DFT results

At the r2SCAN level, Zn7AuBa2 (P-4m2, No. 115) shows a rigidity modulus of 9.4 GPa, a Young's modulus (Y) of 26.3 GPa, a Poisson's coefficient ν of 0.41, a density of 6.98 g/cm^3, an incompressibility K of 45.4 GPa and a Ranganathan–Ostoja-Starzewski anisotropy index of 7.6.
At the r2SCAN level, GaPtHfMg (F-43m, No. 216) shows a rigidity modulus of 37.0 GPa, a Young's modulus (Y) of 102 GPa, a Poisson's coefficient ν of 0.37, a density of 11.2 g/cm^3, an incompressibility K of 132 GPa and a Ranganathan–Ostoja-Starzewski anisotropy index of 2.8.
According to r2SCAN+rVV10, Y6ScTe8 (Fm-3m) has a rigidity modulus of 32.6 GPa, a Young's modulus (Y) of 82.6 GPa, a Poisson's coefficient ν of 0.27, a density of 5.85 g/cm^3, an incompressibility K of 59.4 GPa and a Ranganathan–Ostoja-Starzewski anisotropy index of 2.2.
At the r2SCAN+rVV10 level, La6GaSi2 (Immm) shows a rigidity modulus of 23 GPa and a Young's modulus (Y) of 58 GPa.
At the r2SCAN+rVV10 level, YCu2As2 (P-3m1) (no spin) shows a rigidity modulus of 25.9 GPa and a Young's modulus (Y) of 71.5 GPa.
At the r2SCAN level, Mg3Ga2S6 (R-3m) shows a rigidity modulus of 24 GPa and a Young's modulus (Y) of 58 GPa.
At the r2SCAN level, Sc2TeSe (P-6m2) shows a rigidity modulus of 44.8 GPa, a Young's modulus (Y) of 112 GPa, a Poisson's coefficient ν of 0.25, a density of 5.33 g/cm^3, an incompressibility K of 72.8 GPa and a Ranganathan–Ostoja-Starzewski anisotropy index of 0.81.
According to r2SCAN, LiH2AsO4 (Pna21, No. 33) has a rigidity modulus of 16.5 GPa, a Young's modulus (Y) of 42.9 GPa, a Poisson's coefficient ν of 0.30, a density of 2.72 g/cm^3, an incompressibility K of 35.2 GPa and a Ranganathan–Ostoja-Starzewski anisotropy index of 0.30.
According to r2SCAN, GaNa5Ge2 (Ibam, No. 72) has a rigidity modulus of 10 GPa and a Young's modulus (Y) of 26 GPa.
At the r2SCAN level, V4BaSb12 (Im-3, No. 204) shows a rigidity modulus of 32 GPa and a Young's modulus (Y) of 81 GPa.
At the r2SCAN level, SnAg2La2 (Immm, No. 71) shows a rigidity modulus of 19.7 GPa, a Young's modulus (Y) of 53.8 GPa, a Poisson's coefficient ν of 0.36, a density of 7.60 g/cm^3, an incompressibility K of 64.0 GPa and a Ranganathan–Ostoja-Starzewski anisotropy index of 0.78.
According to r2SCAN+U+rVV10, Ni6CrO8 (Cmmm) has a rigidity modulus of 101 GPa and a Young's modulus (Y) of 257 GPa.
According to r2SCAN+rVV10, AlInZnAs2Te (Cm, No. 8) has a rigidity modulus of 31 GPa and a Young's modulus (Y) of 80 GPa.
According to r2SCAN, In4ZnPt (P4/mmm, No. 123) has a rigidity modulus of 30.1 GPa, a Young's modulus (Y) of 79.4 GPa, a Poisson's coefficient ν of 0.32, a density of 8.92 g/cm^3, an incompressibility K of 71.9 GPa and a Ranganathan–Ostoja-Starzewski anisotropy index of 0.11.
According to r2SCAN, AlCoU (P-62m, No. 189) has a rigidity modulus of 50 GPa.
At the r2SCAN level, Sn2AlPt7 (I4/mmm, No. 139) shows a rigidity modulus of 56.5 GPa, a Young's modulus (Y) of 154 GPa, a Poisson's coefficient ν of 0.36, a density of 15.5 g/cm^3, an incompressibility K of 188 GPa and a Ranganathan–Ostoja-Starzewski anisotropy index of 0.74.
At the r2SCAN+rVV10 level, ZrGe2O6 (P-31m) shows a rigidity modulus of 127 GPa and a Young's modulus (Y) of 324 GPa.
At the r2SCAN level, CuCaNaKO2 (I-4m2, No. 119) shows a rigidity modulus of 24 GPa and a Young's modulus (Y) of 63 GPa.
At the r2SCAN level, Ti2AlO5 (C2/m, No. 12) shows a rigidity modulus of 85 GPa and a Young's modulus (Y) of 224 GPa.
According to r2SCAN+U, MgFeGe(PO4)3 (R3c) has a rigidity modulus of 69 GPa and a Young's modulus (Y) of 180 GPa.
According to r2SCAN+rVV10, C13H11Cl2NO2S (P-1, No. 2) has a rigidity modulus of 5.4 GPa, a Young's modulus (Y) of 14.2 GPa, a Poisson's coefficient ν of 0.30, a density of 1.65 g/cm^3, an incompressibility K of 11.5 GPa and a Ranganathan–Ostoja-Starzewski anisotropy index of 2.6.
According to r2SCAN, Cu2Ir3Sr (P6/mmm, No. 191) has a rigidity modulus of 67.1 GPa, a Young's modulus (Y) of 178 GPa, a Poisson's coefficient ν of 0.33, a density of 13.1 g/cm^3, an incompressibility K of 170 GPa and a Ranganathan–Ostoja-Starzewski anisotropy index of 0.22.
At the r2SCAN level, MgTiB4 (P6/mmm) shows a rigidity modulus of 165 GPa, a Young's modulus (Y) of 384 GPa, a Poisson's coefficient ν of 0.17, a density of 3.52 g/cm^3, an incompressibility K of 188 GPa and a Ranganathan–Ostoja-Starzewski anisotropy index of 1.5.
At the r2SCAN level, Al6MnC5 (P2/c, No. 13) shows a rigidity modulus of 89 GPa and a Young's modulus (Y) of 224 GPa.
At the r2SCAN level, Sc2La (R-3m, No. 166) shows a rigidity modulus of 26.4 GPa, a Young's modulus (Y) of 64.7 GPa, a Poisson's coefficient ν of 0.23, a density of 4.50 g/cm^3, an incompressibility K of 39.3 GPa and a Ranganathan–Ostoja-Starzewski anisotropy index of 0.51.
According to r2SCAN, Ni5Ta (Cmmm, No. 65) has a rigidity modulus of 98.3 GPa, a Young's modulus (Y) of 259 GPa, a Poisson's coefficient ν of 0.32, a density of 11.4 g/cm^3, an incompressibility K of 234 GPa and a Ranganathan–Ostoja-Starzewski anisotropy index of 0.63.
According to r2SCAN+U, MnY2F8 (C2/m, No. 12) has a rigidity modulus of 44.2 GPa, a Young's modulus (Y) of 114 GPa, a Poisson's coefficient ν of 0.29, a density of 4.92 g/cm^3, an incompressibility K of 74.1 GPa and a Ranganathan–Ostoja-Starzewski anisotropy index of 2.3.
According to r2SCAN, Rh6CrSc (P4/mmm, No. 123) has a rigidity modulus of 116 GPa, a Young's modulus (Y) of 295 GPa, a Poisson's coefficient ν of 0.27, a density of 10.5 g/cm^3, an incompressibility K of 218 GPa and a Ranganathan–Ostoja-Starzewski anisotropy index of 0.55.
According to r2SCAN, TaScN2 (R-3m, No. 166) has a rigidity modulus of 167 GPa and a Young's modulus (Y) of 418 GPa.
According to r2SCAN, Ca3Au4Zn4 (Immm) has a rigidity modulus of 22.6 GPa, a Young's modulus (Y) of 61.6 GPa, a Poisson's coefficient ν of 0.36, a density of 8.66 g/cm^3, an incompressibility K of 74.1 GPa and a Ranganathan–Ostoja-Starzewski anisotropy index of 1.1.
According to r2SCAN, SnPb3Zr5 (P63/mcm, No. 193) has a rigidity modulus of 63 GPa and a Young's modulus (Y) of 156 GPa.
At the r2SCAN level, AlZnPt2Y (I-4m2, No. 119) shows a rigidity modulus of 30.7 GPa, a Young's modulus (Y) of 85.6 GPa, a Poisson's coefficient ν of 0.39, a density of 10.4 g/cm^3, an incompressibility K of 130 GPa and a Ranganathan–Ostoja-Starzewski anisotropy index of 0.77.